Computed values

trigonal Ac₃Ir in P-3m1 / r2SCAN with the coupling to phonons / Sommerfeld coefficient γ in r2SCAN: 14.87 mJ/(mol K²)
zinc blende AlP, neutral antisite aluminum on the phosphorus sublattice, 32-site supercell, μ_P at the P-rich limit / DFT-PBEsol / defect formation energy: 5.7 eV